* Zn0.1875Mg0.8125S0.0625Se0.9375/InP on InP(110): HSE06+SOC (remark: this method failed a lab check: barrier for electrons) electron barrier from the first layer into the second -0.627 eV
* interface of Cd₀.₃₁₂₅Mg₀.₆₈₇₅S₀.₅₆₂₅Te₀.₄₃₇₅ with CdS₀.₂₅Se₀.₆₂₅Te₀.₁₂₅, strained to CdSe (001): HSE06+SOC electron barrier from the first layer into the second -0.949 eV, hole barrier from the first layer into the second -0.013 eV, calculated first layer's gap 2.287 eV, calculated second layer's gap 1.325 eV
* interface of AlAs with AlGaAs (43.75% Al), strained to Al₀.₄₃₇₅Ga₀.₅₆₂₅As (001): HSE06+SOC electron barrier from the first layer into the second 0.262 eV, hole barrier from the first layer into the second -0.332 eV, calculated first layer's gap 1.980 eV, calculated second layer's gap 1.910 eV
* interface of ZnMgSe (56.25% Zn) with HgMgS (18.75% Hg), strained to GaAs (001): HSE06+SOC electron barrier from the first layer into the second -0.377 eV, hole barrier from the first layer into the second 0.802 eV, calculated first layer's gap 2.770 eV, calculated second layer's gap 3.195 eV
* interface of MgSSe (68.75% Se) with CdSTe (31.25% Te), strained to CdS₀.₆₈₇₅Te₀.₃₁₂₅ (001): HSE06+SOC electron barrier from the first layer into the second -1.21 eV, hole barrier from the first layer into the second -0.946 eV, calculated first layer's gap 3.46 eV, calculated second layer's gap 1.31 eV
* interface of Cd₀.₅Mg₀.₅S₀.₅Se₀.₅ with CdS, strained to InP (001): HSE06+SOC electron barrier from the first layer into the second -0.540 eV, hole barrier from the first layer into the second -0.022 eV, calculated first layer's gap 2.653 eV, calculated second layer's gap 2.092 eV
* interface of GaSb with InAsSb (25% Sb), strained to GaSb (110): HSE06+SOC electron barrier from the first layer into the second -0.803 eV, hole barrier from the first layer into the second 0.291 eV, calculated first layer's gap 0.593 eV, calculated second layer's gap 0.081 eV
* interface of Ba₀.₅Ca₀.₅Zr₀.₇₅Ge₀.₂₅O₃ with BiAl₀.₂₅Sc₀.₇₅O₃, strained to AgNbO₃ (001): a dielectric-dependent hybrid+SOC (remark: this method failed a lab check: barrier for electrons) electron barrier from the first layer into the second -0.835 eV
* Al0.375Ga0.625As0.5625Sb0.4375/In0.375Al0.5Ga0.125As on InP(001): HSE06+SOC electron barrier from the first layer into the second -0.271 eV, hole barrier from the first layer into the second 0.431 eV, calculated first layer's gap 1.216 eV, calculated second layer's gap 1.375 eV
* interface of AlGaN (31.25% Al) with AlN, strained to AlN (0001): HSE06+SOC electron barrier from the first layer into the second 1.064 eV, calculated first layer's gap 3.965 eV, calculated second layer's gap 5.636 eV
* interface of InP with Al₀.₈₁₂₅Ga₀.₁₈₇₅As₀.₅Sb₀.₅, strained to InP (110): HSE06+SOC electron barrier from the first layer into the second 0.625 eV, hole barrier from the first layer into the second -0.480 eV, calculated first layer's gap 1.38 eV, calculated second layer's gap 1.53 eV
* interface of In₀.₃₁₂₅Al₀.₆₈₇₅As₀.₆₈₇₅P₀.₃₁₂₅ with AlAs, strained to GaAs (110): HSE06+SOC electron barrier from the first layer into the second -0.005 eV, hole barrier from the first layer into the second 0.166 eV, calculated first layer's gap 1.808 eV, calculated second layer's gap 1.969 eV
* interface of InAsP (6.25% P) with In₀.₈₁₂₅Al₀.₁₈₇₅As₀.₆₈₇₅P₀.₃₁₂₅, strained to GaSb (001): HSE06+SOC electron barrier from the first layer into the second 0.351 eV, hole barrier from the first layer into the second 0.076 eV, calculated first layer's gap 0.303 eV, calculated second layer's gap 0.731 eV
* interface of HgMgS (68.75% Hg) with CdSSe (50% Se), strained to InP (001): HSE06+SOC electron barrier from the first layer into the second 0.397 eV, hole barrier from the first layer into the second -0.042 eV, calculated first layer's gap 1.300 eV, calculated second layer's gap 1.655 eV
* interface of InPSb (87.5% Sb) with In₀.₆₈₇₅Al₀.₀₆₂₅Ga₀.₂₅Sb, strained to InSb (001): HSE06+SOC (remark: a layer has next to no gap) electron barrier from the first layer into the second 0.098 eV, hole barrier from the first layer into the second -0.057 eV, calculated first layer's gap -0.039 eV, calculated second layer's gap 0.001 eV
* interface of GaAsP (43.75% P) with AlAsP (93.75% P), strained to AlAs₀.₂₅P₀.₇₅ (110): HSE06+SOC electron barrier from the first layer into the second -0.626 eV, hole barrier from the first layer into the second 0.904 eV, calculated first layer's gap 1.898 eV, calculated second layer's gap 2.176 eV
* interface of GaAsSb (25% Sb) with In₀.₅₆₂₅Al₀.₃₇₅Ga₀.₀₆₂₅As₀.₉₃₇₅Sb₀.₀₆₂₅, strained to InP (001): HSE06+SOC electron barrier from the first layer into the second 0.0393 eV, hole barrier from the first layer into the second 0.399 eV, calculated first layer's gap 0.600 eV, calculated second layer's gap 1.04 eV
* interface of In₀.₀₆₂₅Al₀.₉₃₇₅As₀.₁₈₇₅P₀.₈₁₂₅ with In₀.₃₁₂₅Ga₀.₆₈₇₅As₀.₅P₀.₅, strained to GaAs (001): HSE06+SOC electron barrier from the first layer into the second 0.159 eV, hole barrier from the first layer into the second -0.604 eV, calculated first layer's gap 1.903 eV, calculated second layer's gap 1.459 eV
* interface of AlAsSb (81.25% Sb) with GaSb, strained to GaSb (001): HSE06+SOC electron barrier from the first layer into the second -0.318 eV, hole barrier from the first layer into the second -0.534 eV, calculated first layer's gap 1.441 eV, calculated second layer's gap 0.589 eV
* interface of In₀.₁₈₇₅Al₀.₁₂₅Ga₀.₆₈₇₅As with In₀.₇₅Al₀.₁₈₇₅Ga₀.₀₆₂₅As, strained to In₀.₂₅Al₀.₇₅As (001): HSE06+SOC electron barrier from the first layer into the second -0.215 eV, hole barrier from the first layer into the second -0.0907 eV, calculated first layer's gap 1.09 eV, calculated second layer's gap 0.785 eV
* AlN/Al0.125Ga0.875N on GaN(0001): HSE06+SOC electron barrier from the first layer into the second -1.22 eV, calculated first layer's gap 5.08 eV, calculated second layer's gap 3.47 eV
* InP/Zn0.125Mg0.875Se on InP(110): HSE06+SOC (remark: this method failed a lab check: barrier for electrons) electron barrier from the first layer into the second 0.658 eV
* interface of InP with In₀.₅₆₂₅Al₀.₄₃₇₅As₀.₆₂₅P₀.₃₇₅, strained to InP (001): HSE06+SOC electron barrier from the first layer into the second 0.296 eV, hole barrier from the first layer into the second -0.109 eV, calculated first layer's gap 1.384 eV, calculated second layer's gap 1.572 eV
* interface of In₀.₈₁₂₅Al₀.₁₈₇₅As₀.₂₅P₀.₇₅ with InAlAs (56.25% In), strained to InP (001): HSE06+SOC electron barrier from the first layer into the second 0.009 eV, hole barrier from the first layer into the second -0.180 eV, calculated first layer's gap 1.464 eV, calculated second layer's gap 1.293 eV